Simulation summary

TiHfN2 (R-3m, #166) | DFT (r2SCAN) | cell volume (hexagonal axes) 127.1 Å³ | number of formula units Z 3
In2AlP2As (P3m1) | PBEsol+D3(BJ) | unit-cell volume 142.8 Å³ | number of atoms in the cell 6
IrTiMnO6 (Pna21, #33) | r2SCAN+U | cell volume 362.9 Å³ | number of atoms in the cell 36
W2Ta (I4/mmm, #139) | DFT (LDA) | volume of the unit cell (6 atoms) 95.67 Å³
InFe2Nb2 (P4/mbm, #127) | MACE-MPA-0 (machine-learned potential) | unit cell volume (Z = 2) 154.9 Å³ | volume per atom 15.49 Å³
Pt4Ir (I4/m, #87) | SCAN | unit cell volume (Z = 2) 145.5 Å³ | volume per atom 14.55 Å³
CoB2O3F2 (Cm) | r2SCAN+rVV10 | conventional cell volume 153.4 Å³ | number of atoms in the cell 16
SnZnSrS4 (Ama2, #40) | r2SCAN+rVV10 | volume of the conventional unit cell 688.5 Å³ | number of formula units Z 4